First-principles data

## Sr2FePtO6 (space group C2/m, No. 12)
r2SCAN+U results
volume: 12.2 Å³ per atom

## NiPdCu6 (space group P4/mmm, No. 123)
r2SCAN meta-GGA results
volume: 11.8 Å³ per atom

## Mg2Hg2BeZn3S8 (space group Pm)
r2SCAN meta-GGA results
volume: 21.1 Å³ per atom

## Fe3Si2 (space group R-3m, No. 166), under biaxial strain of -1.5% in the (0001) plane
r2SCAN meta-GGA results
remark: doubtful
volume: 12.5 Å³ per atom

## Lu2Ni3Si5 (space group Ibam, No. 72)
r2SCAN meta-GGA results
volume: 14.3 Å³ per atom

## La6RhGe2S14 (space group P1)
r2SCAN meta-GGA results
volume: 23.6 Å³ per atom

## HgInGa4Se8 (space group P-42m, No. 111), under biaxial strain of +1% in the (001) plane
r2SCAN meta-GGA results
volume: 26.9 Å³ per atom

## ordered Hg0.75Zn0.25Se (space group R3m, No. 160)
r2SCAN meta-GGA results
volume: 27.8 Å³ per atom